First-principles data

formula; space group; theory; remark; enthalpy of formation [eV/atom]
CaPt2GaPb; P4/nmm; DFT-HSE06; doubtful: it includes the strain energy of another functional's geometry; -0.71
rhombohedral AuCaH3; R3m, rhombohedral; DFT-HSE06; -; -0.29
orthorhombic Ti2HfN4; Cmcm, orthorhombic; DFT-r2SCAN; -; -1.74
hexagonal SnFe3Te2; P63/mmc, hexagonal; DFT (LDA); -; 0.00